First-principles data

* monoclinic C14H20N2NaO2P (No. 9): r2SCAN+rVV10 E_form -0.2 eV per atom
* monoclinic Hg2Sn2Bi3As (No. 5): DFT-r2SCAN E_form 0.1 eV per atom
* TiPd2In (Fm-3m): DFT-r2SCAN E_form -0.6 eV per atom
* triclinic Ca2Se3 (No. 2): DFT-PBEsol E_form -1.5 eV per atom
* trigonal HfZr2O6 (No. 164): LAK (remark: doubtful: it includes the strain energy of another functional's geometry) E_form -3.8 eV per atom
* NaGeH (P21/m): MACE-MPA-0 (machine-learned potential) E_form -0.2 eV per atom
* cubic Zn6NAsBi2 (No. 225): vdW-DF-C09 (remark: doubtful: it includes the strain energy of another functional's geometry) E_form 0.2 eV per atom
* tetragonal NiAgBi4 (No. 123): DFT-HSE06 (remark: doubtful: it includes the strain energy of another functional's geometry) E_form 0.0 eV per atom
* monoclinic HfSnS4 (No. 12): r2SCAN+D3(BJ) E_form -1.2 eV per atom
* rhombohedral TiCrC2 (No. 160): DFT (LDA) E_form -0.5 eV per atom
* Co4PdSi5 (P4/m): DFT-HSE06 (remark: doubtful) E_form -0.2 eV per atom
* orthorhombic VPd5Cu4 (No. 51): DFT-r2SCAN E_form -0.2 eV per atom
* cubic Hf3Zn3C (No. 227): DFT-r2SCAN E_form -0.5 eV per atom
* orthorhombic NaMg2TcN4 (No. 31): DFT-r2SCAN E_form -0.6 eV per atom
* orthorhombic SrMg5Pd2 (No. 71): optB88-vdW (remark: doubtful: it includes the strain energy of another functional's geometry) E_form -0.5 eV per atom
* rhombohedral BaAu2Ni (No. 166): MS-B86bl E_form -0.4 eV per atom
* hexagonal RuB (No. 194): PET-OMat-S (machine-learned potential) E_form -0.1 eV per atom
* trigonal SrIn2Ge6As2 (No. 164): DFT-r2SCAN E_form -0.3 eV per atom
* orthorhombic K2NaPO4 (No. 62): DFT-r2SCAN E_form -2.4 eV per atom
* triclinic Cs2CuVTe3S (No. 2): DFT-r2SCAN E_form -0.9 eV per atom
* orthorhombic Ca2NbN3 (No. 64): DFT-r2SCAN E_form -1.3 eV per atom
* 4H-SnS2 (P63mc): DFT (LDA) (remark: doubtful: it includes the strain energy of another functional's geometry) E_form -0.5 eV per atom; vs expt.: SnS2 (hexagonal, P-3m1): formation enthalpy -153.6 kJ/mol (298.15 K)
* Heusler LuPd2Sn: DFT-r2SCAN E_form -0.9 eV per atom
* monoclinic LiMg2Sc2AsS4 (No. 12): r2SCAN+rVV10 E_form -1.7 eV per atom